Computed values

Formula & Space group & Functional & Result \\
\hline
K2Mg2Si2O7 & P-31m & r²SCAN & electrons per atom (filled shells, K 3p) 5.9; band centre from the valence band top (filled shells, K 3p) -11.86 eV; electrons per atom (filled shells, Si 3p) 0.9; band centre from the valence band top (filled shells, Si 3p) -3.71 eV; electrons per atom (filled shells, O 2p) 5.3; band centre from the valence band top (filled shells, O 2p) -2.03 eV \\
trigonal Bi$_{6}$Au$_{2}$Pt & P$\bar{3}$1m & r2SCAN+rVV10 & electrons per atom (filled shells, Pt 5d) 9.0; band centre from the Fermi level (filled shells, Pt 5d) -3.34 eV; electrons per atom (filled shells, Au 5d) 9.6; band centre from the Fermi level (filled shells, Au 5d) -5.16 eV; electrons per atom (filled shells, Bi 6s) 1.9; band centre from the Fermi level (filled shells, Bi 6s) -11.00 eV \\
Sc5CS4 & I4/mmm & r²SCAN & electrons per atom (filled shells, Sc 3d) 1.9; band centre from the Fermi level (filled shells, Sc 3d) -3.54 eV; electrons per atom (filled shells, C 2p) 3.5; band centre from the Fermi level (filled shells, C 2p) -2.29 eV; electrons per atom (filled shells, S 3p) 4.8; band centre from the Fermi level (filled shells, S 3p) -5.45 eV \\
cubic SnMnCs$_{2}$Cl$_{6}$ & Fm$\bar{3}$m & r2SCAN+U+rVV10 & electrons per atom (filled shells, Sn 5p) 1.4; electrons per atom (filled shells, Cl 3p) 5.6; band centre from the valence band top (filled shells, Cl 3p) -2.95 eV \\
tetragonal Ir$_{4}$CoY$_{2}$Si$_{3}$ & P$\bar{4}$m2 & r²SCAN & electrons per atom (filled shells, Si 3p) 2.9; band centre from the Fermi level (filled shells, Si 3p) -4.42 eV \\
orthorhombic AlCr$_{5}$Nb$_{6}$ & Immm & r²SCAN & electrons per atom (filled shells, Nb 4d) 4.3; band centre from the Fermi level (filled shells, Nb 4d) -2.14 eV; electrons per atom (filled shells, Cr 3d) 5.2; band centre from the Fermi level (filled shells, Cr 3d) -1.47 eV; electrons per atom (filled shells, Al 3p) 2.3; band centre from the Fermi level (filled shells, Al 3p) -2.81 eV \\
monoclinic WAgCa$_{2}$O$_{6}$ & P2$_{1}$/c & r²SCAN & electrons per atom (filled shells, Ag 4d) 9.4; band centre from the valence band top (filled shells, Ag 4d) -3.16 eV; electrons per atom (filled shells, W 5d) 3.1; band centre from the valence band top (filled shells, W 5d) -4.83 eV; electrons per atom (filled shells, O 2p) 5.0; band centre from the valence band top (filled shells, O 2p) -2.86 eV \\
tetragonal Mg$_{5}$Si$_{3}$ & P4/ncc & r²SCAN & electrons per atom (filled shells, Si 3p) 4.1; band centre from the Fermi level (filled shells, Si 3p) -2.89 eV \\
RbKAs3 & Fmmm & r2SCAN+rVV10 & electrons per atom (filled shells, Rb 4p) 6.0; band centre from the valence band top (filled shells, Rb 4p) -12.28 eV; electrons per atom (filled shells, K 3p) 6.0; band centre from the valence band top (filled shells, K 3p) -14.78 eV; electrons per atom (filled shells, As 4s) 1.7; band centre from the valence band top (filled shells, As 4s) -10.93 eV \\
Tl3Ce2VSe6 & C2/m & r2SCAN+rVV10 & electrons per atom (filled shells, V 3d) 3.6; band centre from the Fermi level (filled shells, V 3d) -1.29 eV; electrons per atom (filled shells, Se 4p) 4.6; band centre from the Fermi level (filled shells, Se 4p) -2.57 eV \\
cubic Al$_{2}$CrTa$_{3}$C & Fd$\bar{3}$m & r²SCAN & electrons per atom (filled shells, Ta 5d) 3.9; band centre from the Fermi level (filled shells, Ta 5d) -2.73 eV; electrons per atom (filled shells, Cr 3d) 5.2; band centre from the Fermi level (filled shells, Cr 3d) -2.00 eV; electrons per atom (filled shells, Al 3p) 2.4; band centre from the Fermi level (filled shells, Al 3p) -3.27 eV \\
Cu3Nb2O8 & P-1 & r²SCAN & electrons per atom (filled shells, Cu 3d) 9.2; band centre from the valence band top (filled shells, Cu 3d) -2.10 eV; electrons per atom (filled shells, Nb 4d) 2.5; band centre from the valence band top (filled shells, Nb 4d) -4.48 eV; electrons per atom (filled shells, O 2p) 5.0; band centre from the valence band top (filled shells, O 2p) -3.47 eV \\
orthorhombic MoNbSi & Pnma & r²SCAN & electrons per atom (filled shells, Nb 4d) 4.3; band centre from the Fermi level (filled shells, Nb 4d) -2.75 eV; electrons per atom (filled shells, Mo 4d) 5.4; band centre from the Fermi level (filled shells, Mo 4d) -2.97 eV; electrons per atom (filled shells, Si 3p) 2.8; band centre from the Fermi level (filled shells, Si 3p) -4.01 eV \\
triclinic C$_{10}$H$_{10}$N$_{4}$O$_{2}$ & P$\bar{1}$ & r2SCAN+rVV10 & electrons per atom (filled shells, C 2p) 2.6; band centre from the valence band top (filled shells, C 2p) -4.96 eV; electrons per atom (filled shells, H 1s) 0.6; band centre from the valence band top (filled shells, H 1s) -5.87 eV; electrons per atom (filled shells, O 2p) 4.7; band centre from the valence band top (filled shells, O 2p) -4.49 eV \\
Sc6MoSb2 & P-62m & r²SCAN & electrons per atom (filled shells, Sc 3d) 1.8; band centre from the Fermi level (filled shells, Sc 3d) -1.48 eV; electrons per atom (filled shells, Mo 4d) 5.7; band centre from the Fermi level (filled shells, Mo 4d) -1.47 eV; electrons per atom (filled shells, Sb 5s) 1.6; band centre from the Fermi level (filled shells, Sb 5s) -9.95 eV \\
MnAu12Al6 & R-3 & r²SCAN & electrons per atom (filled shells, Mn 3d) 5.4; band centre from the Fermi level (filled shells, Mn 3d) -3.67 eV; electrons per atom (filled shells, Au 5d) 9.7; band centre from the Fermi level (filled shells, Au 5d) -5.09 eV; electrons per atom (filled shells, Al 3p) 2.4; band centre from the Fermi level (filled shells, Al 3p) -4.20 eV \\
monoclinic Ga$_{2}$SrSiO$_{6}$ & C2/c & r²SCAN & electrons per atom (filled shells, O 2p) 5.1; band centre from the valence band top (filled shells, O 2p) -2.28 eV \\
CsRu(PO4)2 & P-3 & r²SCAN & electrons per atom (filled shells, O 2p) 5.0; band centre from the valence band top (filled shells, O 2p) -3.27 eV \\
K3Tm2BiSe6 & C2/m & r2SCAN+rVV10 & electrons per atom (filled shells, K 3p) 6.0; band centre from the valence band top (filled shells, K 3p) -13.19 eV; electrons per atom (filled shells, Tm 5d) 1.8; electrons per atom (filled shells, Bi 6s) 2.0; band centre from the valence band top (filled shells, Bi 6s) -9.64 eV; electrons per atom (filled shells, Bi 6p) 2.2 \\
rhombohedral HfUN$_{2}$ & R$\bar{3}$m & r²SCAN & electrons per atom (filled shells, N 2p) 3.9; band centre from the Fermi level (filled shells, N 2p) -4.67 eV \\
monoclinic Au$_{2}$CoLa$_{4}$ & C2/m & r²SCAN & electrons per atom (filled shells, Au 5d) 9.5; band centre from the Fermi level (filled shells, Au 5d) -4.98 eV \\
monoclinic Pb$_{3}$K$_{2}$I$_{8}$ & C2/m & r2SCAN+rVV10 & electrons per atom (filled shells, K 3p) 6.0; band centre from the valence band top (filled shells, K 3p) -12.94 eV; electrons per atom (filled shells, Pb 6s) 2.0; band centre from the valence band top (filled shells, Pb 6s) -6.69 eV; electrons per atom (filled shells, Pb 6p) 1.6; electrons per atom (filled shells, I 5p) 5.4 \\
monoclinic Ir$_{2}$La$_{6}$SeS$_{3}$ & C2/m & r2SCAN+rVV10 & electrons per atom (filled shells, La 5d) 2.0; band centre from the Fermi level (filled shells, La 5d) -3.11 eV; electrons per atom (filled shells, La 4f) 0.2; band centre from the Fermi level (filled shells, La 4f) -2.59 eV; electrons per atom (filled shells, Ir 5d) 8.0; band centre from the Fermi level (filled shells, Ir 5d) -2.67 eV \\
La3Pd2Cu & P4/mmm & r²SCAN & electrons per atom (filled shells, Cu 3d) 9.7; band centre from the Fermi level (filled shells, Cu 3d) -3.07 eV \\